compound & space group & theory & remark & result \\
\hline
MgTe$_2$(110) [Pa$\bar{3}$]/InP(110) [F$\bar{4}$3m] junction & - & r2SCAN+rVV10 with HSE06 band edges & - & valence band lineup (film measured from the substrate) -0.01 eV; conduction band lineup (film measured from the substrate) 0.35 eV \\
C$_{20}$H$_{10}$CoN$_{12}$ & P$\bar{1}$ & r2SCAN+rVV10 & - & avg. spin mag. moment per Co (own + induced) 3 Bohr magnetons \\
ordered Cs$_{0.75}$K$_{0.25}$I & Cmmm & r2SCAN+rVV10 & - & mean Bader charge on cesium atoms 0.81 e; mean Bader charge on potassium atoms 0.85 e; mean Bader charge on iodine atoms -0.82 e \\
Sc$_2$Ni$_2$Sn & Cmmm & PET-OMat-S (machine-learned potential) & - & bulk modulus B 94 GPa \\
weberite-type Nd$_3$NbO$_7$ & Cmcm & HSE06 & 4f levels left out & theoretical min. direct gap 4.32 eV \\
Co15AgSn4 & P4/mmm & PBEsol & - & density ρ 9.856 g cm⁻³; average nearest-neighbor distance ⟨d$_{NN}$⟩ 2.578 Å; lattice parameter a 3.674 Å; lattice parameter c 18.31 Å; mean distance between the cobalt site and the 12 closest atoms 2.595 Å \\
Mg$_8$PdAu$_2$ & C2/m & r2SCAN & - & Im ε$_{inter}$ at ħω = 0.5 eV 115; Im ε$_{inter}$ at ħω = 0.75 eV 50; Im ε$_{inter}$ at ħω = 1 eV 30; Im ε$_{inter}$ at ħω = 1.25 eV 20; Im ε$_{inter}$ at ħω = 1.5 eV 17; Im ε$_{inter}$ at ħω = 2 eV 17 \\
Ag$_4$SbSe$_5$ & I4/m & r2SCAN & metallic, and in good metals electrons carry most of the heat & Pugh's ratio B/G 2.91; longitudinal wave velocity 3.72 km s⁻¹; transverse speed of sound 1.80 km s⁻¹; average sound speed v$_{avg}$ 2.03 km s⁻¹; θ$_{Debye}$ 216 K; lower limit of lattice thermal conductivity 0.52 W/(m K) \\